Ca2Au3Al4Si2 (space group Cmmm) by MACE-MPA-0 (machine-learned potential) => cell volume V 438.1 Å³, number of formula units Z 2
Ge3O8Zr (space group #38) by SevenNet-l3i5 (machine-learned potential) => unit cell volume (24 atoms) 266.5 Å³
rocksalt lead monoselenide (space group #225) by PBE => conventional cell volume 240.7 Å³, number of formula units Z 4
BaCdSn2 (space group Amm2) by PBEsol => volume of the conventional unit cell 264.7 Å³, number of formula units Z 2
Hf3B4 (space group Immm) by r²SCAN => volume of the conventional unit cell (Z = 2) 162.4 Å³
Li6Zr2O7 (space group C2/c) by r²SCAN => unit cell volume 625.8 Å³, number of atoms in the cell 60, volume per atom 10.43 Å³
AuO3Ta (space group #12) by r²SCAN => unit cell volume 594.8 Å³, number of atoms in the cell 40, volume per atom 14.87 Å³
α-iron tetraphosphide by OFR2 => conventional cell volume 430.2 Å³, number of formula units Z 6
Mg5TiSn2 (space group C222) by LDA => unit-cell volume (Z = 2) 323.9 Å³
CsHgScI6 (space group R3) by r2SCAN+rVV10 => conventional cell volume (hexagonal axes) 1187 Å³, number of atoms in the cell 27, volume per atom 43.96 Å³
PtTe (space group R-3m) by r2SCAN+D4 => conventional cell volume (hexagonal axes) 276.4 Å³, number of formula units Z 6
CdMgS3Zn (space group #44) by r²SCAN => conventional cell volume 269.1 Å³, number of formula units Z 2